Computed values

formula & symmetry & case & theory & remark & result \\
\hline
Fe$_{2}$K$_{4}$O$_{5}$ & #14 & - & r2SCAN+U & - & electron density of states mass 19 m_e; effective density of conduction states at 300 K 2.1e+21 per cm³; distance to the next conduction band of its spin 0.00 eV; hole mass 10 m_e; hole density of states mass 9.2 m_e; effective density of valence states at 300 K 7e+20 per cm³ \\
Cs$_{2}$Mo$_{3}$O$_{12}$Se & #173 & - & r2SCAN meta-GGA & - & mean phonon frequency (Cs) 54 cm-1; mean phonon frequency (Mo) 276 cm-1; mean phonon frequency (Se) 263 cm-1; mean phonon frequency (O) 440 cm-1 \\
Ru4Al3B2 & P4/mmm & holes & HSE06 + SOC & - & Seebeck coefficient at 600 K (doping 1e+18 per cm³) 0 μV/K; Seebeck coefficient at 600 K (doping 1e+19 per cm³) 0 μV/K; Seebeck coefficient at 600 K (doping 1e+20 per cm³) 0 μV/K; Seebeck coefficient at 600 K (doping 1e+21 per cm³) 1 μV/K \\
Cu2InBSe4 & I-4 & at 600 K & r2SCAN meta-GGA & - & cubic forces at classical thermal displacements percent of harmonic 27; four phonon percent of heat carrying phonons scattering 19; tunnelling percent of conductivity 12 \\
Al$_{3}$Sc$_{2}$BN$_{6}$ & #146 & in the Ga$_{2}$Al$_{3}$BN$_{6}$ lattice & HSE06+BSE & - & binding energy of the lowest direct exciton 0.512 eV; energy of the lowest bright exciton 4.303 eV; refractive index at 589 nm with excitons 2.493 \\
Ti2TaVO8 & Imm2 & - & DFT-LDA & - & density of states within about 0.4 eV of the Fermi level 0.395 states/eV per atom; spin polarisation near the Fermi level 70.04 %; largest spin moment on one atom 1.454 μB \\
Rb2PmPuTe4 & P2/m & - & r2SCAN+rVV10 & - & mean electron effective mass 11.00 electron masses \\
AgZr$_{4}$N$_{2}$ & #63 & - & r2SCAN meta-GGA & - & reflectance (450 nm) 45 %; reflectance (550 nm) 51 %; reflectance (633 nm) 51 %; reflectance (650 nm) 51 % \\
SrLaAuTe2Se & Cmcm & - & r2SCAN + SOC & The undoped crystal's own electrons and holes change the coefficient by 10 μV/K or more up to 10¹⁸ per cm³ at 900 K, and the second set's often at heavier doping and lower temperature too. Those values hang on the gap, and on giving electrons and holes the same relaxation time. r2SCAN usually makes a gap too narrow & undoped carriers of each sign (600 K) 1.5e+15 per cm³; undoped carriers of each sign (900 K) 1.1e+17 per cm³ \\
Pt$_{3}$Pd$_{12}$Ru & #123 & - & r2SCAN + SOC & - & magnetic anisotropy constant -0.34 MJ/m³; magnetic anisotropy energy -0.52 meV per magnetic atom; spin magnetisation 0.35 T \\
BiGa$_{2}$Sc$_{8}$ & #12 & - & r2SCAN meta-GGA & - & net magnetic moment 0.00 μB per atom \\
Al$_{2}$Rb$_{2}$P$_{2}$S$_{9}$ & #31 & - & r2SCAN+rVV10 & - & energy above hull 0.0 meV/atom; cohesive energy 3.91 eV/atom; density 2.37 g/cm³ \\
Ca$_{3}$Sr$_{3}$As$_{4}$N$_{2}$ & #189 & - & HSE06 hybrid DFT & - & computed smallest direct gap 1.654 eV \\
C$_{4}$H$_{14}$N$_{2}$O$_{11}$S$_{2}$U & #15 & - & r2SCAN+rVV10 & - & nearest neighbours (H–O) 0.98 Å; nearest neighbours (N–H) 1.03 Å; nearest neighbours (H–C) 1.09 Å; nearest neighbours (O–S) 1.45 Å; nearest neighbours (U–O) 1.79 Å \\
AlInP$_{2}$(112) [P-4m2] [zincblende (110)]/MgGeAs$_{2}$(110) [I-42d] stack & - & - & r2SCAN+rVV10 & not checked against measurements & valence offset (film less substrate) -0.27 eV; conduction offset (film less substrate) 0.31 eV \\
AuRb$_{2}$I & #123 & - & BEEF-vdW & - & elastic constant C13 4.88 GPa; elastic constant C33 24.28 GPa; elastic constant C44 5.08 GPa; Poisson's ratio (Hill average) 0.256; longitudinal speed of sound in a polycrystal 2.073 km/s; transverse speed of sound in a polycrystal 1.188 km/s \\
AcLi$_{2}$CsSb$_{2}$ & #164 & - & r2SCAN+rVV10 & - & volume 33.4 Å³ per atom \\
ScPO$_{4}$ & #181 & - & r2SCAN meta-GGA & - & field gradient Vzz (Sc) 3.25 ×10²¹ V/m²; field gradient's asymmetry (Sc) 0.37; quadrupole coupling size (Sc) 17.3 MHz; highest NQR line (Sc) 3.65 MHz; field gradient Vzz (P) 0.27 ×10²¹ V/m²; field gradient's asymmetry (P) 0.45 \\
Cr2Co3Zn & P4/mmm & - & r2SCAN meta-GGA & - & mean Bader charge (Cr) 0.65 e; mean Bader charge (Co) -0.46 e; mean Bader charge (Zn) 0.09 e \\
Co$_{4}$FeHf & #216 & Al$_{\mathrm{Co}}$, 1 in every 16 substituted & r2SCAN meta-GGA & - & substitution energy -0.34 eV \\
Zn$_{2}$AuCu$_{2}$PtTi$_{2}$ & #115 & - & r2SCAN meta-GGA & - & wavelength (dip in reflectance) 440 nm; reflectance (dip in reflectance) 40 % \\
AlInZnO$_{4}$ & #63 & Mn$_{\mathrm{Zn}}$ & r2SCAN with HSE06 band edges & further charges may be stable & zero phonon line (electron capture at charge +1) 1.83 eV; relaxation energy (electron capture at charge +1) 1.15 eV; mean phonon energy (electron capture at charge +1) 72 meV; lower bound on the Huang Rhys factor (electron capture at charge +1) 16.1; classical barrier to nonradiative capture (electron capture at charge +1) 0.10 eV \\
K3NaNp3Se8 & R-3m & - & r2SCAN+rVV10 & - & mean Bader charge (K) 0.81 e; mean Bader charge (Na) 0.85 e; mean Bader charge (Np) 1.91 e; mean Bader charge (Se) -1.13 e \\
InGeSe & #166 & electrons in the conduction band & HSE06 + SOC & - & Seebeck coefficient at 900 K (doping 1e+18 per cm³) -316 μV/K; Seebeck coefficient at 900 K (doping 1e+19 per cm³) -153 μV/K \\
InNbO$_{4}$(110) [P2/c]/NaBr(110) [Fm-3m] stack & - & - & r2SCAN+rVV10 with HSE06 band edges & - & valence offset (film less substrate) -0.960 eV; conduction offset (film less substrate) -1.43 eV \\
Ti6In2N & Fm-3m & - & vdW-DF2 & doubtful: it includes the strain energy of another functional's geometry & formation energy -0.38 eV per atom \\
MnTl$_{6}$I$_{8}$ & #162 & - & r2SCAN+U+rVV10 & - & energy above hull 52 meV/atom; density 6.42 g/cm³; formation energy with spin-orbit coupling -0.632 eV/atom \\
Li$_{2}$Ca$_{2}$STeF$_{2}$ & #99 & - & HSE06 hybrid DFT & - & computed smallest direct gap 3.047 eV; median energy of the optical transitions 6.902 eV \\
C$_{4}$H$_{10}$N$_{4}$S$_{2}$ & #14 & - & HSE06+BSE & - & binding energy of the lowest direct exciton 2.083 eV; energy of the lowest bright exciton 4.139 eV; refractive index at 589 nm with excitons 1.889 \\
FeCo5Ge3 & P63/mcm & - & r2SCAN meta-GGA & - & net magnetic moment 0.50 μB per atom \\
Zn2SiSe4 & I-42m & - & r2SCAN meta-GGA & signs depend on the cell's orientation & piezoelectric strain coefficient (d14) 1.3 pC/N; piezoelectric strain coefficient (d36) 3.9 pC/N \\
Pt4GaSn & P4/mmm & - & MS-PBEl & - & volume 17.7 Å³ per atom \\